Simulation summary

| crystal | symmetry | functional | unit cell volume [Å³] | number of atoms in the cell |
|---|---|---|---|---|
| C12H10Cl2N2S2 | No. 14 | r2SCAN+rVV10 | 675.4 | 56 |